Calculated properties

- K$_2$NaCrO$_4$ (I$\bar{4}$): r2SCAN + SOC orbital moments (spins along c, Cr) -0.002 μB, orbital moments (spins along [0.90 1 0], Cr) -0.018 μB
- SrAg2In3 (C2/m): r2SCAN mean Bader charge (Sr) 1.42 e, mean Bader charge (Ag) -0.66 e, mean Bader charge (In) -0.03 e
- Cs2SnS14 (P21/c): r2SCAN+rVV10 mean electron effective mass 1.80 m_e
- HfTi$_2$N$_2$ (Immm): LDA formation energy -1.91 eV/atom
- BiCuF$_8$(001) (P2$_1$/c): r2SCAN+rVV10 surface semilocal electron affinity 9.16 eV, surface semilocal ionisation energy 11.01 eV
- Co$_7$Cu$_2$Ag (Amm2): r2SCAN mean distance from Cu to its 10 nearest neighbours 2.531 Å
- CuAl3N2S2 (P-4m2): MACE-MPA-0 (machine-learned potential) (remark: without LO-TO splitting) highest zone-center phonon frequency 638 cm-1
- tantalum tetratelluride (TaTe$_4$) (P4/ncc), at 300 kelvin: r2SCAN+rVV10 cubic forces at classical thermal displacements percent of harmonic 16, four phonon percent of heat carrying phonons scattering 3, tunnelling percent of conductivity 6
- BaAu$_2$AlGa (P2$_1$/m), (2+2) SL: r2SCAN reflectance at 589 nm 65.89 %, extinction coefficient at 589 nm 4.059, refractive index at 193 nm 1.148, extinction coefficient at 193 nm 1.861
- titanium(III) oxybromide (TiOBr) (Pmmn), at 600 kelvin: r2SCAN+U+rVV10 lattice thermal conductivity within one 100 nm grain (a) 3.9 W/(m K), lattice thermal conductivity within one 100 nm grain (b) 6.0 W/(m K), lattice thermal conductivity within one 100 nm grain (c) 0.41 W/(m K)
- TiNb$_3$O$_6$ (R$\bar{3}$), hole-type charge carriers: HSE06 + SOC Seebeck coefficient at 600 K (doping 1e+18 per cm³) 730 μV/K, Seebeck coefficient at 600 K (doping 1e+19 per cm³) 532 μV/K, Seebeck coefficient at 600 K (doping 1e+20 per cm³) 334 μV/K, Seebeck coefficient at 600 K (doping 1e+21 per cm³) 138 μV/K
- MnGe$_4$S$_5$ (I4): HISS (remark: not the ground state) calculated band gap 1.81 eV
- HfZr$_3$Cu$_2$ (P4/mmm): r2SCAN electrons outside the atoms per formula unit 0.17
- MgGa2GeN4 (I-42m), Zn on Ga's site: r2SCAN with HSE06 band edges (remark: further charges may be stable) transition level above valence band (0/-1) 0.75 eV, transition level below conduction band (0/-1) 2.67 eV
- Y(SeO$_3$)F (P2$_1$/c), n-type conduction: r2SCAN + SOC Seebeck coefficient at 300 K (doping 1e+18 per cm³) -620 μV/K, Seebeck coefficient at 300 K (doping 1e+19 per cm³) -424 μV/K, Seebeck coefficient at 300 K (doping 1e+20 per cm³) -237 μV/K, Seebeck coefficient at 300 K (doping 1e+21 per cm³) -90 μV/K
- MgB$_{12}$H$_9$(001) (C2/m): r2SCAN surface energy 0.32 J/m2